Calculated properties

crystal; symmetry; theory; result
Rb2Mo3AuAs3; P21/m, No. 11; r2SCAN+rVV10; ΔHf -0.3 eV per atom
Mn3Pt5Zn2; P4/m; r2SCAN; "density ρ 14.55 g/cm^3; E_compound − E_competing phases 6 meV atom⁻¹; atomisation energy per atom 4.81 eV per atom; electronic DOS g(EF) 0.22 per eV per atom"